{"formula": "NbMnTe₅", "sg": "Cmcm, #63", "xc": "r2SCAN+rVV10", "Mn-site V_zz [×10²¹ V/m²]": -1.42, "η_Q(Mn)": 0.69, "magnitude of C_Q(Mn) [MHz]": 11.3, "highest ν_NQR(Mn) [MHz]": 3.15, "Nb-site V_zz [×10²¹ V/m²]": 1.60, "η_Q(Nb)": 0.40}
{"formula": "alpha-PbO2-type SnO₂", "sg": "Pbcn, #60", "case": "self-trapped hole", "xc": "r2SCAN", "polaron self-trapping energy [eV]": 0.66, "height of the level above the top of the valence band [eV]": 1.79, "energy cost of the lattice distortion [eV]": 1.13}